r²SCAN predicts that AcMnN<sub>2</sub> [P1, triclinic] has an energy to give off N2 of 3.20 eV per molecule and a mass that the first step gives off as N2 of 4.5 %.